First-principles data

We ran r2SCAN on BiLa3O6 [Ia-3, no. 206] and found that its cell volume is 1449 Å³ and its number of formula units Z is 8.

We ran SevenNet-l3i5 (machine-learned potential) on NiPd2PtSi4 [Pm, no. 6] and found that its cell volume (8 atoms) is 115.9 Å³ and its volume per atom is 14.49 Å³.

We ran HSE06 on AuBa2Sb [Fm-3m, no. 225] and found that its cell volume is 567.5 Å³ and its number of atoms in the cell is 16.

When BLa3O9Tc [P63, no. 173] is calculated with r2SCAN, the cell volume is 367.4 Å³ and the number of atoms in the cell is 28.

We ran r2SCAN on AlFe5 [C2/m, no. 12] and found that its cell volume (Z = 2) is 143.2 Å³.

We ran HSE06 on CsS2Yb [R-3m, no. 166] and found that its cell volume (hexagonal axes) is 334.7 Å³ and its number of atoms in the cell is 12.

We ran r2SCAN on CuPSr [P-6m2, no. 187] and found that its cell volume (Z = 1) is 62.28 Å³ and its volume per atom is 20.76 Å³.

We ran r2SCAN on VO2F [P31] and found that its cell volume is 288.5 Å³ and its number of atoms in the cell is 24.

We ran MACE-MPA-0 (machine-learned potential) on SrPd2As2 [I4/mmm] and found that its cell volume is 203.4 Å³, its number of formula units Z is 2 and its volume per atom is 20.34 Å³.

We ran PBE on LiMnF3 [R-3] (remark: not the ground state) and found that its cell volume (hexagonal axes) is 347.7 Å³, its number of formula units Z is 6 and its volume per atom is 11.59 Å³.

We ran HSE06 on AgBaFSe [P4/nmm, no. 129] and found that its cell volume is 181.0 Å³, its number of atoms in the cell is 8 and its volume per atom is 22.63 Å³.

We ran SevenNet-0+D3(BJ) (machine-learned potential) on BiO3Ti [R-3, no. 148] (remark: doubtful: it relaxed to a cell whose proportions differ from the given one's by over 8%) and found that its cell volume (hexagonal axes, 30 atoms) is 438.1 Å³.

When Ba3Pt2Sb3 [P-62m, no. 189] is calculated with r2SCAN, the cell volume (Z = 1) is 267.8 Å³.

We ran r2SCAN on Ba3Ti2PbO9 [Cmmm] and found that its cell volume (30 atoms) is 412.1 Å³.

We ran HSE06 on AlSe4W [Cmmm, no. 65] and found that its cell volume is 268.6 Å³ and its number of atoms in the cell is 12.

We ran PET-OMat-S (machine-learned potential) on AgCdScSe3 [Cm] and found that its cell volume is 345.6 Å³, its number of atoms in the cell is 12 and its volume per atom is 28.80 Å³.

When CeFeGe2 [Cmcm, no. 63] is calculated with PBEsol, the cell volume is 283.4 Å³ and the number of atoms in the cell is 16.

When GaHf2Zn [Fm-3m, no. 225] is calculated with LDA, the cell volume is 272.7 Å³ and the number of atoms in the cell is 16.

When full-Heusler HfNi2Sn is calculated with PBEsol, the cell volume (Z = 4) is 238.3 Å³.

When BaO3Pd [P63/mmc, no. 194] is calculated with PBE, the cell volume is 152.6 Å³ and the number of atoms in the cell is 10.

When GaN3SiZn [Cc, no. 9] is calculated with MACE-MPA-0 (machine-learned potential), the cell volume (Z = 4) is 263.4 Å³.

When InN5Sc2Y2 [C2/m, no. 12] is calculated with PBE, the cell volume (Z = 2) is 262.6 Å³.

When Cr6ErSi6 [Cmcm, no. 63] is calculated with PBE, the cell volume is 692.1 Å³, the number of atoms in the cell is 52 and the volume per atom is 13.31 Å³.

We ran r2SCAN on CaSi2Y [Amm2, no. 38] and found that its cell volume (Z = 2) is 179.9 Å³.